{"formula": "As4CdLi4Mg2Zn", "sg": "I-42m, no. 121", "xc": "LDA (VWN)", "remark": "doubtful: it includes the strain energy of another functional's geometry", "E_mix (ref. Li2MgZnAs2 and Li2MgCdAs2, both P-4m2) [meV/atom]": -0.875}